Simulation summary

LiBaHoS₃ in Cmcm, no. 63
functional: r2SCAN meta-GGA
m_h* (∥ c): 0.66 m_e
hole eff. mass (a direction): 1.3 m_e
b-axis hole effective mass: 1.3 m_e

Co₃Mn₃Ti₂O₁₆ in Cm, no. 8
functional: r²SCAN+U
hole effective mass at 6° from [101]: 8.6 m_e
b-axis hole effective mass: 31 m_e